Simulation summary

Crystal  Space group  System  Method  Result
CaY3Bi4  P2/c, no. 13  (010) face, 8.8 Å thin film  r2SCAN meta-GGA  average nearest-neighbor distance 3.106 Å; film thickness t from the outermost nuclear positions 7.232 Å; shortest nearest-neighbor distance 3.016 Å
YMgPt4Al2  R-3m, no. 166  -  r2SCAN meta-GGA  avg. Bader vol. (Y) 14.8 Å^3; avg. Bader vol. (Mg) 4.6 Å^3; avg. Bader vol. (Pt) 26.0 Å^3; avg. Bader vol. (Al) 6.1 Å^3